Simulation summary

compound	symmetry	case	theory	Rb RMS thermal displacement per Cartesian direction at 298 K from PBEsol [Å]
RbAc₂CuTeSe₃	No. 63	element: Rb	PBEsol, harmonic	0.175